{"formula": "BaTi2O5", "sg": "Pnma", "xc": "r2SCAN meta-GGA", "unit cell volume (Z = 4) [Å³]": 440.6}
{"formula": "CoP", "sg": "Pnma", "xc": "vdW-DF2", "volume of the unit cell (Z = 4) [Å³]": 102.2}
{"formula": "NaTlAg2Te2", "sg": "P-3m1", "xc": "r2SCAN+rVV10", "unit cell volume (Z = 1) [Å³]": 164.1}
{"formula": "Sr2RhZnN", "sg": "P4/mmm", "xc": "vdW-DF-cx", "cell volume V [Å³]": 106.9, "number of formula units Z": 1}
{"formula": "AgNaTa2O6", "sg": "Amm2", "xc": "r2SCAN+rVV10", "unit cell volume [Å³]": 245.9, "number of atoms in the cell": 20}
{"formula": "Cd2C", "sg": "Fm-3m", "xc": "DFT (PBEsol)", "cell volume V (12 atoms) [Å³]": 191.8}
{"formula": "FeB-type YPt", "xc": "HSE06 hybrid DFT", "volume of the conventional unit cell [Å³]": 178.1, "number of atoms in the cell": 8}
{"formula": "gamma-MnO2", "sg": "C2/m", "xc": "r2SCAN+U", "unit cell volume [Å³]": 174.4, "number of atoms in the cell": 18}
{"formula": "YMoF6", "sg": "Fm-3m", "xc": "r2SCAN+U", "conventional cell volume [Å³]": 605.8, "number of atoms in the cell": 32}
{"formula": "Y2SiS", "sg": "I41/amd", "xc": "r2SCAN+D3(BJ)", "volume of the conventional unit cell (Z = 4) [Å³]": 366.6}
{"formula": "SiO2", "sg": "Fddd", "xc": "DFT (PBEsol)", "unit-cell volume (48 atoms) [Å³]": 665.1, "volume per atom [Å³]": 13.86}
{"formula": "PtPdZn4", "sg": "C2/m", "xc": "PET-MAD-S 1.6 (machine-learned potential)", "unit-cell volume (Z = 2) [Å³]": 169.2}